Computed values

| Formula | Space group | System | Functional | Remark | Result | expt. |
|---|---|---|---|---|---|---|
| Hf2FeCoAl8 | I4/mmm, no. 139 | - | PBEsol | - | wavenumber of the lowest-lying optical phonon at the Brillouin zone centre (negative if imaginary) 110.8 cm^-1 | - |
| SrIrF6 | R-3, no. 148 | - | SevenNet-l3i5 (machine-learned potential) | - | wavenumber of the lowest-lying optical phonon at the Brillouin zone centre (negative if imaginary) 46.55 cm^-1 | - |
| Au5Cu | P4/mmm, no. 123 | - | HSE06 | - | wavenumber of the lowest-lying optical phonon at the Brillouin zone centre (negative if imaginary) 37.16 cm^-1 | - |
| NaBiSTe | R3m, no. 160 | - | r2SCAN | - | wavenumber of the lowest-lying optical phonon at the Brillouin zone centre (negative if imaginary) 67.48 cm^-1; direction-averaged optical dielectric constant 9.807; direction-averaged n(0) 3.132 | - |
| Ba2AgAuAs2 | P-6m2, no. 187 | - | PBEsol | - | wavenumber of the lowest-lying optical phonon at the Brillouin zone centre (negative if imaginary) 57.75 cm^-1 | - |
| ZnCrF6 | R-3, no. 148 | - | MACE-MPA-0 (machine-learned potential) | - | wavenumber of the lowest-lying optical phonon at the Brillouin zone centre (negative if imaginary) 94.42 cm^-1 | - |
| Zr3V2Zn | P4/mmm, no. 123 | - | BEEF-vdW | not the ground state; doubtful | wavenumber of the lowest-lying optical phonon at the Brillouin zone centre (negative if imaginary) 82.90 cm^-1 | - |
| BaSr3Zn2 | P4mm | +1% uniaxial strain along [001] | SevenNet-0 (machine-learned potential) | - | wavenumber of the lowest-lying optical phonon at the Brillouin zone centre (negative if imaginary) 20.66 cm^-1 | - |
| InB3Sb2As2 | Amm2 | -4.5% biaxial strain in the (001) plane | HSE06 | - | wavenumber of the lowest-lying optical phonon at the Brillouin zone centre (negative if imaginary) 26.82 cm^-1 | - |
| L12 Ni3Fe | - | biaxially strained by +1.2% in the (001) plane | MACE-MPA-0 (machine-learned potential) | - | wavenumber of the lowest-lying optical phonon at the Brillouin zone centre (negative if imaginary) 183.1 cm^-1 | - |
| YNiCuZn | R3m | - | HISS | - | wavenumber of the lowest-lying optical phonon at the Brillouin zone centre (negative if imaginary) 104.1 cm^-1 | - |
| CuPtF6 | R-3, no. 148 | uniaxially strained by +2% along [0001], zero transverse strain | PBEsol | - | wavenumber of the lowest-lying optical phonon at the Brillouin zone centre (negative if imaginary) 111.2 cm^-1 | - |
| Cd6S2Te3Se | P1, no. 1 | in the unit cell of Hg6S2Te3Se | r2SCAN | - | wavenumber of the lowest-lying optical phonon at the Brillouin zone centre (negative if imaginary) 34.23 cm^-1 | - |
| SrSnO3 | Cmcm, no. 63 | uniaxial strain ε = -0.8% along [100] | r2SCAN | - | wavenumber of the lowest-lying optical phonon at the Brillouin zone centre (negative if imaginary) 94.16 cm^-1; direction-averaged optical dielectric constant 3.922; direction-averaged n(0) 1.980 | - |
| ferroelectric LiNbO3 | R3c | -1% biaxial strain in the (0001) plane | PBEsol | - | wavenumber of the lowest-lying optical phonon at the Brillouin zone centre (negative if imaginary) 153.9 cm^-1; κl,avg (300 K) 4.834 W m-1 K-1; κL (⊥ c, 300 K) 4.419 W m-1 K-1; c-axis κ_lat at 300 K 5.665 W m-1 K-1; mean κ_lat of the monoisotopic crystal at T = 300 K 4.844 W m-1 K-1 | unstrained LiNbO3 (R3c): thermal conductivity = 0.042 W/(cm K) (300 K), thermal conductivity = 4.5 W/(m K) (single crystal, in the basal plane, 300 K), thermal conductivity = 4.4 W/(m K) (single crystal, along c, 300 K) |
| Ca2PdSe | R-3m, no. 166 | - | r2SCAN | - | wavenumber of the lowest-lying optical phonon at the Brillouin zone centre (negative if imaginary) 92.04 cm^-1; κl,avg (300 K) 1.904 W m-1 K-1; κL (⊥ c, 300 K) 1.747 W m-1 K-1; c-axis κ_lat at 300 K 2.217 W m-1 K-1; mean κ_lat of the monoisotopic crystal at T = 300 K 1.933 W m-1 K-1 | - |